Computed values

hexagonal Ru(0001)/rhombohedral MgAl$_2$Se$_4$(0001) interface by r2SCAN+rVV10 with HSE06 band edges (remark: this method failed a lab check: a barrier's change between two metals on one substrate) → electron Schottky barrier 0.26 eV, hole Schottky barrier 1.70 eV